formula, symmetry, system, functional, remark, result
Mg2SiO4, "Cmc2_1, no. 36", "Ga_Si, 1 out of 6", GGA-PBEsol, doubtful, total magnetization of the cell 0.352 μB; maximum spin magnetic moment on a single atom 0.095 μB
Sm2MgIrO6, P21/c, -, PBEsol+U, without LO-TO splitting, highest-frequency Γ mode without LO–TO splitting 685 cm-1
FrAlP2S7, "C2, no. 5", -, r²SCAN+rVV10 shifted to the HSE06 gap, -, "refractive index (589 nm, nearly ⊥ ab plane) 2.16; nb(589 nm) 2.27; index of refraction at 5° to the a-axis for a wavelength of 589 nm 2.34"
ScAl2, P63/mmc, -, r²SCAN, -, "intraband plasma frequency 3.99 eV; Fermi velocity vF (rms) 4.56 ×10⁵ m/s; ρ·λ 15.1 ×10⁻¹⁶ Ω m²; ħω_p,min 3.94 eV; maximum Drude plasma frequency 4.09 eV; ρλ product along the best axis 14.8 ×10⁻¹⁶ Ω m²"